Simulation summary

orthorhombic Mo$_3$Co (space group Cmmm) / DFT-LDA / volume of the conventional unit cell (8 atoms): 110.1 Å³ / volume per atom: 13.76 Å³
rhombohedral KSc(CO$_3$)$_2$ (space group R$\bar{3}$) / r²SCAN / unit cell volume (hexagonal axes): 383.4 Å³ / number of formula units Z: 3 / volume per atom: 12.78 Å³
CoNiSi4 (space group P4/mmm) / PET-OMat-S (machine-learned potential) / unit-cell volume: 77.66 Å³ / number of formula units Z: 1 / volume per atom: 12.94 Å³
wurtzite GaAs (space group P63mc) / PBEsol+D3(BJ) / unit-cell volume: 89.69 Å³ / number of formula units Z: 2
B19 MoRh / PET-OMAD-S (machine-learned potential) / conventional cell volume: 56.98 Å³ / number of formula units Z: 2 / volume per atom: 14.25 Å³
antiperovskite Co$_3$ZnC / DFT-LDA / unit-cell volume: 48.90 Å³ / number of formula units Z: 1
monoclinic ZrSnS$_2$Se$_2$ (space group C2/m) / rev-vdW-DF2 (remark: doubtful: it relaxed to a cell whose proportions differ from the given one's by over 8%) / unit cell volume (12 atoms): 294.3 Å³
Ga3AlSb4 (space group Amm2) / SOGGA11 / unit-cell volume: 465.0 Å³ / number of formula units Z: 2
trigonal Se (space group P3$_1$21) / r2SCAN+D4 (remark: doubtful: it relaxed to a cell whose proportions differ from the given one's by over 8%) / volume of the unit cell (3 atoms): 82.24 Å³
Mn8CN (space group Fm-3m) / r²SCAN / volume of the conventional unit cell (40 atoms): 513.4 Å³ / volume per atom: 12.83 Å³
rhombohedral In$_2$GaAlSb$_4$ (space group R3m) / r²SCAN / cell volume (hexagonal axes, 24 atoms): 771.9 Å³
B2 RhAl / PBE+D3 / unit cell volume: 26.14 Å³ / number of formula units Z: 1
orthorhombic YZrNO$_2$ (space group I2$_1$2$_1$2$_1$) / r²SCAN / conventional cell volume (Z = 4): 266.8 Å³
C12H14AgN3O3S (space group Pc, monoclinic) / r2SCAN+rVV10 / unit cell volume (Z = 2): 637.8 Å³ / volume per atom: 9.380 Å³
AlGa2Ge (space group P4/mmm) / r²SCAN / unit cell volume: 70.50 Å³ / number of formula units Z: 1 / volume per atom: 17.63 Å³
orthorhombic Ba$_2$Cd$_3$Bi$_4$ (space group Cmce) / r2SCAN+rVV10 / cell volume: 1133 Å³ / number of atoms in the cell: 36